formula; space group; functional; result
alpha-Mg₂GeO₄; -; r2SCAN+rVV10; "unit-cell volume 301.8 Å³; number of atoms in the cell 28"
tetragonal Ni₂SnIn; No. 123; HSE12s; unit cell volume (4 atoms) 60.27 Å³
orthorhombic V₅Co; No. 65; r²SCAN; "conventional cell volume 151.2 Å³; number of atoms in the cell 12; volume per atom 12.60 Å³"
monoclinic CuHgAlBr₆; No. 5; r2SCAN+D4; "volume of the conventional unit cell 554.2 Å³; number of atoms in the cell 18"
CuMoFe2Pt4; P4/mmm; HSE06; "volume of the conventional unit cell 114.0 Å³; number of atoms in the cell 8; volume per atom 14.25 Å³"
cubic TiNi₄Au; No. 216; optB88-vdW; unit cell volume (Z = 4) 301.4 Å³
Pb2ZrTiO6; P4/mmm; r²SCAN; cell volume V (10 atoms) 132.0 Å³
chalcopyrite ZnSnP₂; -; MACE-MPA-0 (machine-learned potential); unit cell volume (16 atoms) 373.8 Å³
AlSi8S; P-3m1; rev-vdW-DF2; "conventional cell volume 414.4 Å³; number of formula units Z 2"
orthorhombic SbO₂(OH); No. 43; r²SCAN; volume of the conventional unit cell (80 atoms) 1121 Å³
rhombohedral CdO; No. 160; PBEsol; cell volume V (hexagonal axes, 18 atoms) 293.7 Å³
NiRu; P4/mmm; LDA; "volume of the conventional unit cell 23.25 Å³; number of atoms in the cell 2"